First-principles data

Sc4Ni2C5 (Pmm2, orthorhombic)
functional: r²SCAN
E_hull: 0.0 meV/atom
crystal binding energy relative to isolated atoms: 6.31 eV atom⁻¹
N(EF): 0.21 per eV per atom
γ_band: 5.5 mJ/(mol K²)
crystal density: 4.57 g/cm3

MgNiCoO4 (Imma, orthorhombic)
functional: r²SCAN+U
E_hull: 28 meV/atom
N(EF): 0.07 per eV per atom
γ_band: 1.19 mJ/(mol K²)
crystal density: 5.04 g/cm3

Ca2Rh2As (Fdd2, orthorhombic)
functional: r²SCAN
E_hull: 42 meV/atom
crystal binding energy relative to isolated atoms: 4.41 eV atom⁻¹
N(EF): 0.32 per eV per atom
γ_band: 3.70 mJ/(mol K²)
crystal density: 5.77 g/cm3

Mg3CrPt12 (P4/mmm)
functional: r²SCAN
E_hull: 0.0 meV/atom
crystal binding energy relative to isolated atoms: 5.36 eV atom⁻¹
N(EF): 0.89 per eV per atom
γ_band: 33.6 mJ/(mol K²)
crystal density: 16.98 g/cm3
SOC-corrected formation energy: -0.529 eV atom⁻¹

BaAg2BiP (P4/nmm, tetragonal)
functional: r²SCAN+rVV10
E_hull: 37 meV/atom
crystal binding energy relative to isolated atoms: 3.44 eV atom⁻¹
N(EF): 0.24 per eV per atom
γ_band: 2.85 mJ/(mol K²)
crystal density: 7.94 g/cm3
SOC-corrected formation energy: -0.501 eV atom⁻¹

Sr2Zn3Ge (Pmm2)
functional: r²SCAN
E_hull: 36 meV/atom
crystal binding energy relative to isolated atoms: 2.39 eV atom⁻¹
N(EF): 0.48 per eV per atom
γ_band: 6.72 mJ/(mol K²)
crystal density: 4.91 g/cm3

VMnIrZn (F-43m, cubic)
functional: r²SCAN
E_hull: 75 meV/atom
crystal binding energy relative to isolated atoms: 4.46 eV atom⁻¹
N(EF): 0.68 per eV per atom
γ_band: 6.40 mJ/(mol K²)
crystal density: 11.06 g/cm3
SOC-corrected formation energy: -0.330 eV atom⁻¹

MgPdZn3 (P21/m, monoclinic)
functional: r²SCAN
E_hull: 86 meV/atom
crystal binding energy relative to isolated atoms: 2.35 eV atom⁻¹
N(EF): 0.23 per eV per atom
γ_band: 2.70 mJ/(mol K²)
crystal density: 6.90 g/cm3